DFT-r2SCAN predicts that indium phosphide (InP) has a slope of Eg(T) at room temperature from lattice expansion alone of -0.06 meV/K, a zero-point lattice expansion (ZPLE) contribution to the band gap ZPR of -23 meV and a band gap shift at room temperature due to zero-point and thermal lattice expansion of -30 meV.
r2SCAN+U gives FeLaPoO6 (space group P-31c) an electric field gradient Vzz at La of -6.81 ×10²¹ V/m², an asymmetry parameter of the electric field gradient at La of 0.00, an abs(CQ) for La of 33.9 MHz, a highest La NQR frequency of 7.27 MHz, an electric field gradient Vzz at Fe of 1.42 ×10²¹ V/m² and an asymmetry parameter of the electric field gradient at Fe of 0.01.
DFT-r2SCAN predicts that BiRuS (bismuth ruthenium sulfide) (space group P21/c) (T = 600 K) has a κ_lat of 7.4 W/mK, a kL (no isotope scattering) of 7.4 W/mK, a lattice thermal conductivity at a grain size of 100 nm of 3.4 W/mK, a lattice component of thermal diffusivity of 3.6 mm²/s, a CV of 2.05 MJ/(m³ K) and an anharmonic phonon line width in % of frequency (heat-capacity-weighted average) of 1.4.
DFT-HSE06 predicts that Tl4Pm3YS8 (space group R-3m) (remark: 4f levels left out) has a computed Eg^SOC of 2.12 eV.